Calculated properties

Calculations on zircon-type yttrium arsenate with r2SCAN meta-GGA yield a unit cell volume (Z = 4) of 314.4 Å³.

With DFT (PBE), we obtain for Ti3Sn2Sb2 (space group C2/m) a unit cell volume of 326.5 Å³, a number of atoms in the cell of 14 and a volume per atom of 23.32 Å³.

With HISS+SOC, we obtain for Rb3AlGa2Bi3H3 (space group R3) a unit cell volume (hexagonal axes) of 1003 Å³ and a number of formula units Z of 3.

Calculations on Fe2RuB3 (space group R32) with DFT (PBEsol) yield a unit cell volume (hexagonal axes) of 155.8 Å³ and a number of formula units Z of 3.

Calculations on Cs2YScTe4 (space group P2/m, no. 10) with r2SCAN+rVV10 yield a unit cell volume (Z = 1) of 297.6 Å³ and a volume per atom of 37.20 Å³.

Calculations on Te3O7 (space group P-1, no. 2) with r2SCAN+rVV10 yield a unit cell volume (10 atoms) of 149.7 Å³.

Calculations on alumina (space group R3m, no. 160) with rigid-ion Morse (force field) yield a unit cell volume (hexagonal axes) of 131.8 Å³ and a number of formula units Z of 3.

With DFT-LDA, we obtain for SrAuCuGe2 (space group I-4m2) a unit cell volume of 189.8 Å³ and a number of formula units Z of 2.

Calculations on Y2MgPt2 (space group P4/mbm, no. 127) with DFT (PBE) yield a unit cell volume (10 atoms) of 223.4 Å³ and a volume per atom of 22.34 Å³.

Calculations on C18H10Br2N2O4 (space group P21/c, no. 14) with r2SCAN+rVV10 yield a unit cell volume (72 atoms) of 782.2 Å³ and a volume per atom of 10.86 Å³.

Calculations on BaAg5Ga2 (space group Immm, no. 71) with PET-OMAD-S (machine-learned potential) yield a unit cell volume (16 atoms) of 327.7 Å³.

With r2SCAN+rVV10, we obtain for Rb2KCdCl5 (space group Immm, no. 71) a unit cell volume (Z = 2) of 570.1 Å³.